Computed values

[r2SCAN meta-GGA] Y6Ge2C in P21/c: energy above hull (E_hull) = 12 meV per atom, cohesive energy of the solid = 5.13 eV/atom, electronic DOS g(EF) = 0.59 per eV per atom, band-structure Sommerfeld coefficient γ_band = 12.51 mJ/(mol K²), mass per unit volume = 5.03 g cm⁻³